Calculations on C₁₆H₁₄CaO₈ [C2/c, no. 15] with r2SCAN+rVV10 yield a volume of 10.1 A^3/atom.